Computed values

1. CdHg2BeTe4 [I-4]: MACE-MPA-0 (machine-learned potential) cell volume V (Z = 2) 526.8 Å³, volume per atom 32.93 Å³
2. RhCo [R-3m]: LDA (remark: not the ground state) cell volume V (hexagonal axes, Z = 3) 70.65 Å³, volume per atom 11.78 Å³
3. zinc-blende MnSe [F-43m]: r2SCAN cell volume V 207.7 Å³, number of formula units Z 4, volume per atom 25.97 Å³
4. Zr<sub>2</sub>TiVSi<sub>4</sub> [Pmm2]: AM05 cell volume V 126.6 Å³, number of atoms in the cell 8
5. Nb<sub>6</sub>Si<sub>2</sub>O<sub>11</sub> [R-3m]: r2SCAN cell volume V (hexagonal axes) 756.4 Å³, number of atoms in the cell 57
6. YAlN2 [R-3m]: LDA cell volume V (hexagonal axes, Z = 3) 132.1 Å³
7. HfTiW<sub>2</sub>As<sub>4</sub> [Cm]: r2SCAN cell volume V 556.4 Å³, number of formula units Z 4
8. DyMg8 [P-3m1]: PBE cell volume V (Z = 1) 216.3 Å³
9. langasite-type Ba<sub>3</sub>Ga<sub>3</sub>Si<sub>2</sub>NbO<sub>14</sub>: LDA cell volume V (23 atoms) 318.2 Å³, volume per atom 13.83 Å³
10. NiPdPt<sub>2</sub>O<sub>6</sub> [Cmmm]: r2SCAN cell volume V (20 atoms) 221.4 Å³
11. Cu4O3 [I41/amd]: LAK cell volume V (28 atoms) 348.9 Å³
12. BaMgZnP<sub>2</sub> [P3m1]: HSE06 cell volume V 118.0 Å³, number of atoms in the cell 5
13. TlScS<sub>2</sub> [R-3m]: r²SCAN+rVV10 cell volume V (hexagonal axes, 12 atoms) 274.4 Å³
14. LaBiOTe<sub>2</sub> [P4/nmm]: optB86b-vdW cell volume V (10 atoms) 291.0 Å³, volume per atom 29.10 Å³
15. PbSrSn2O6 [P4/mmm]: PBE cell volume V (10 atoms) 139.4 Å³
16. low quartz (SiO<sub>2</sub>): MACE-MPA-0 (machine-learned potential) cell volume V (9 atoms) 120.3 Å³, volume per atom 13.37 Å³
17. GaMoO<sub>2</sub> [P2/c]: r2SCAN cell volume V (8 atoms) 92.00 Å³, volume per atom 11.50 Å³
18. SnZnO<sub>2</sub> [Pm]: LDA cell volume V (12 atoms) 172.3 Å³
19. Mo<sub>2</sub>Br<sub>7</sub>Cl [Cm]: r²SCAN+rVV10 cell volume V (20 atoms) 533.9 Å³, volume per atom 26.69 Å³
20. Mg<sub>13</sub>Ni<sub>4</sub>TcO<sub>18</sub> [P4/nmm]: r²SCAN+U cell volume V 672.5 Å³, number of atoms in the cell 72
21. MgZn2O3 [Cm]: SevenNet-l3i5 (machine-learned potential) cell volume V 296.6 Å³, number of formula units Z 4
22. ScNb4C4N [P4/nmm]: r2SCAN cell volume V 225.2 Å³, number of formula units Z 2
23. orthorhombic CsSnBr<sub>3</sub>: PBEsol cell volume V 715.4 Å³, number of formula units Z 4, volume per atom 35.77 Å³
24. tetragonal perovskite PbTiO<sub>3</sub>: revPBE cell volume V (5 atoms) 73.53 Å³, volume per atom 14.71 Å³